* monoclinic lithium cadmium bromide (Li2Cd3Br8) (C2/m): r2SCAN+rVV10 average QTAIM atomic volume of Li 4.0 Å³, average QTAIM atomic volume of Cd 16.9 Å³, average QTAIM atomic volume of Br 37.0 Å³